r²SCAN+rVV10 run on Sr6Au2Ga in No. 69 finished: unscreened free-electron (Drude) plasma energy = 2.84 eV, lowest bare plasma energy over all polarisations = 2.36 eV, energy of the lowest plasmon mode = 8.99 eV, quasi-static Q_LSPR (−ε1/ε2) at 633 nm = 0.76, solar energy absorption of an opaque layer = 37 %, luminous transmittance T_lum for a 10 nm thin film = 48 %
r²SCAN+rVV10 with HSE06 band edges run on C2/c BiVO4(11-1) on P63mc GaN(10-10) finished: valence band offset of BiVO4 with respect to GaN = -0.523 eV, conduction band offset of BiVO4 with respect to GaN = -0.584 eV
HSE06 run on ordered LaOBr0.25Cl0.75 in No. 99 finished: calculated VBM–CBM gap = 5.55 eV
r²SCAN+rVV10 run on C12H8CoN8 in P-1 finished: bulk modulus divided by modulus of rigidity = 2.47, longitudinal speed of sound = 3.77 km s⁻¹, shear-wave speed cs = 1.93 km s⁻¹, Debye velocity = 2.16 km s⁻¹, TD = 298 K, theoretical minimum κL = 0.91 W m-1 K-1
r²SCAN run on CuAu-ordered Ga0.5Al0.5N finished: density of states effective mass for electrons = 0.27 m_e, effective density of states for electrons at T = 300 K = 3.5e+18 per cm³, E_CB2 − E_CB1 = 0.69 eV, hole mass = 1.1 m_e, hole density-of-states effective mass = 2.6 m_e, effective density of states in the valence band at 300 K = 1e+20 per cm³
r²SCAN+rVV10 with HSE06 band edges run on BiSb3Te6 in No. 160, vacancy on the Te sublattice (VTe), on the 3a site, fractional coordinates 0, 0, 0.91 (remark: further charges may be stable) finished: (2+/0) CTL above the VBM = 0.30 eV, (2+/0) CTL below the CBM = 0.24 eV
HSE06 + SOC run on Pb3Zr2TiO9 in Cm, holes finished: thermopower at 900 K for a doping level of 1e+18 cm⁻³ = 669 μV/K, thermopower at 900 K for a doping level of 1e+19 cm⁻³ = 472 μV/K, thermopower at 900 K for a doping level of 1e+20 cm⁻³ = 283 μV/K, thermopower at 900 K for a doping level of 1e+21 cm⁻³ = 124 μV/K
r²SCAN run on CaFe2AsP in No. 107 finished: mean atoms-in-molecules (AIM) basin volume for Ca = 14.0 Å3, mean atoms-in-molecules (AIM) basin volume for Fe = 12.3 Å3, mean atoms-in-molecules (AIM) basin volume for As = 25.4 Å3, mean atoms-in-molecules (AIM) basin volume for P = 22.9 Å3
r²SCAN run on cesium dithionate (Cs2S2O6) in No. 186 finished: αe = 6.22, hole Fröhlich parameter αh = 11.4, mean energy of the longitudinal polar phonons = 24 meV
r²SCAN run on calcium magnesium oxide (CaMgO2) in No. 62 finished: distance to the convex hull = 102 meV/atom, E_coh = 5.36 eV atom⁻¹, D_calc = 3.40 g/cm3
LDA run on FeCu4S4 in No. 121 finished: magnetic moment = 0.44 μB/atom
r²SCAN + SOC run on V2Ni9As in No. 123 finished: magnetization due to electron spin = 0.16 T